## BiSbS3 (R3m)
PET-OMAD-S+D3(BJ) (machine-learned potential) results
unit-cell volume (hexagonal axes): 347.6 Å³
number of atoms in the cell: 15

## Y3RhAlIn2Ge2 (Ama2)
r2SCAN+rVV10 results
unit-cell volume: 752.5 Å³
number of atoms in the cell: 36

## stannite Cu2HgGeS4
PET-OMat-S (machine-learned potential) results
unit-cell volume: 326.7 Å³
number of formula units Z: 2

## Y2SnS (R-3m)
hybrid DFT (HSE06) results
unit-cell volume (hexagonal axes): 296.0 Å³
number of atoms in the cell: 12
volume per atom: 24.67 Å³

## Cd2MgS3 (P6_3mc)
DFT (LDA) results
unit-cell volume: 285.3 Å³
number of formula units Z: 2

## La5Ga2 (Ibam)
DFT (r2SCAN) results
unit-cell volume: 850.7 Å³
number of atoms in the cell: 28
volume per atom: 30.38 Å³

## Cs2MgNiCl6 (P-3m1)
r2SCAN+U+rVV10 results
unit-cell volume: 266.0 Å³
number of formula units Z: 1
volume per atom: 26.60 Å³

## Ti6AlBi2 (P-62m)
DFT (r2SCAN) results
unit-cell volume: 172.6 Å³
number of formula units Z: 1